Simulation summary

TiSi2-type TiGe2 by r²SCAN -> Drude plasma frequency in the a direction 5.1 eV, ω_p (E ∥ b) 5.0 eV, ħω_p,c 4.9 eV
cubic Pt3Al, -1.2% biaxial strain in the (001) plane by r²SCAN -> lowest ω_opt(Γ) (< 0 if imaginary) 101.6 cm^-1
rhombohedral CrBr3 by MS2 -> unit-cell edge length a 6.382 Å, length of lattice vector c 19.718 Å; vs measured: a = 6.26 Å (hR8)
PbHfS3 (R3c, No. 161), -0.8% biaxial strain in the (0001) plane by r²SCAN -> electron band mass 0.42 m0
Sc4Pd2Cu (R-3m, No. 166) by r²SCAN -> formation energy -0.54 eV per atom
Sr2NiPd4Ge3 (P-4m2, No. 115) by r²SCAN -> atomic volume 19.2 Å³/atom
PrMg2Cu9 (P63/mmc, No. 194) by r²SCAN -> interband imaginary permittivity ε″ at 0.5 eV 176, interband imaginary permittivity ε″ at 0.75 eV 87, interband imaginary permittivity ε″ at 1 eV 48, interband imaginary permittivity ε″ at 1.25 eV 29, interband imaginary permittivity ε″ at 1.5 eV 17, interband imaginary permittivity ε″ at 2 eV 8.8
Ba2BiInS5 (Cmc21, No. 36), bismuth on the barium site, site 4a at 0 0.11 0, in the growth that favours it most by r2SCAN+rVV10 with HSE06 band edges -> formation energy ΔE_f with the Fermi level at the center of the bandgap 0.30 eV
Y12Co5Bi (Immm) by r²SCAN -> occupation n_6p per Bi atom 3.9, occupied Bi 6p band centre relative to E_F -3.00 eV
ScCoB4 (Pbam, No. 55) by PBEsol -> Drude plasma frequency in the a direction 3.1 eV, ω_p (E ∥ b) 2.9 eV, ħω_p,c 2.8 eV
C10H16N10S2Zn (C2/c, No. 15) by r2SCAN+rVV10 -> magnitude of the S quadrupole coupling constant 33.9 MHz, S NQR frequency ν_NQR (highest line) 16.9 MHz
VMoAs2 (P-3m1, No. 164) by HSE06 (remark: without LO-TO splitting) -> maximum zone-center phonon frequency (no LO-TO splitting) 325 cm^-1
ScCa2BiO6 (R3) by SevenNet-0 (machine-learned potential) -> bulk modulus K 118 GPa
amorphous Ge28As22Se36Te14 by r2SCAN+rVV10 (remark: a learned potential made the glass) -> mass density ρ_m 4.686 g/cm^3, tensile modulus 23.112 GPa, average atomic coordination 2.773, avg. bond length 2.474 Å, energy of formation ΔE_f -0.058 eV per atom
K2TlUTe4 (P2/m) by r2SCAN+rVV10 -> N(E_F) including spin-orbit coupling 0.52 per eV per atom
C16H12Cl2O2 (P-1, No. 2) by r2SCAN+rVV10 -> mean atoms-in-molecules (AIM) charge on C 0.12 e, mean atoms-in-molecules (AIM) charge on H 0.08 e, mean atoms-in-molecules (AIM) charge on O -1.16 e, mean atoms-in-molecules (AIM) charge on Cl -0.23 e
SrCaCu2Ga2 (P-3m1, No. 164) by r²SCAN -> magnitude of the Ca quadrupole coupling constant 0.067 MHz, Ca NQR frequency ν_NQR (highest line) 0.014 MHz, EFG V_zz (Cu) 4.41 ×10²¹ V/m², (V_xx − V_yy)/V_zz at the Cu site 0.00, magnitude of the Cu quadrupole coupling constant 23.4 MHz, Cu NQR frequency ν_NQR (highest line) 11.7 MHz
LaPt2ZnGa2 (P-3m1) by r²SCAN -> wavelength of the dip in reflectivity 450 nm, dip reflectance 41 %
SmZn12 (I4/mmm, No. 139) by r²SCAN -> mean atoms-in-molecules (AIM) charge on Sm 1.43 e, mean atoms-in-molecules (AIM) charge on Zn -0.12 e
Ag4Zn (R-3m) by r²SCAN -> worst-axis ρ_0λ 10.1 ×10⁻¹⁶ Ω m²
BaSrCuO3 (Imm2, No. 44) by r²SCAN -> formation energy -2.23 eV per atom
MnNbN (P4/nmm, No. 129) by PBEsol+DMFT at 600 K -> magnetic-ion PDOS normalized to the total DOS at the poorer DMFT gap edge (0 when the gap is absent or determined by a wide band) 0.00 %
Au3In0.75Sc0.25 (Pmmn, No. 59), random alloy by r²SCAN -> enthalpy of mixing 6.4 meV atom⁻¹, interaction parameter Ω 0.138 eV per shared site, mass per unit volume 15.64 g/cm^3, excess volume relative to Vegard's law -0.1 %
P-3m1 ThCu2P2(0001) on P-3m1 Hf2N2S(0001) by r2SCAN+rVV10 -> work of interfacial separation 0.80 J/m², shortest interatomic distance across the interface 1.97 Å, interface dipole potential 0.13 eV
SrZrF6 (Cmme, No. 67) by r²SCAN -> mass per unit volume 4.414 g/cm^3, nearest-neighbor distance averaged over all atoms 2.134 Å, unit-cell edge length a 7.549 Å, unit-cell parameter b 10.95 Å, length of lattice vector c 5.333 Å, Sr-site bond length averaged over the 10 nearest neighbours 2.642 Å
C7H12N2O6 (P21, No. 4) by r2SCAN+rVV10 -> energy above the hull (EAH) 184 meV atom⁻¹, atomisation energy per atom 4.59 eV per atom, mass per unit volume 1.55 g/cm^3
Gd4N2Se2S (C2/m, No. 12) by r²SCAN -> magnetic moment per atom 0.00 μB/atom
LaGd5IrSe2 (Amm2) by r²SCAN -> formation energy -1.00 eV per atom
hexagonal MoP, -1.5% biaxial strain in the (11-20) plane by PBEsol -> lowest ω_opt(Γ) (< 0 if imaginary) 422.8 cm^-1
NiGeTeO6 (P-31c, No. 163) by r2SCAN+U -> largest atomic magnetic moment 1.76 μ_B, spontaneous magnetization 0.00 T, energy of the lowest non-ferromagnetic order relative to the ferromagnetic state -6 meV per magnetic atom
SrAu4Ge2 (C2/m, No. 12) by r²SCAN -> absorption cross section per unit volume of a small sphere in water from 400 to 700 nm 16 μm²/μm³, absorption cross section per unit volume of a small sphere in water from 700 to 1350 nm 4.7 μm²/μm³
Na3Eu3AlP4 (P63mc) by r²SCAN -> spin polarization of the current 100 %